| Crystal | System | Method | Remark | Result |
|---|---|---|---|---|
| amorphous TaO (atomic ratio Ta:O = 28.6:71.4) | Be atom occupying a Ta site | HSE06 | this method missed its lab check; a learned potential made the glass; only 2 of 6 sites gave a value | standard deviation of the vertical -3 → -2 trap level above the valence band edge, taken over sites 0.02 eV |
| amorphous AlSiO (atomic ratio Al:Si:O = 25:12.5:62.5) | W atom occupying an Al site | HSE06 | this method missed its lab check; a learned potential made the glass; HSE06 spreads holes too much in silica; often inside a band | standard deviation of the vertical 0 → -1 trap level above the valence band edge, taken over sites 0.20 eV |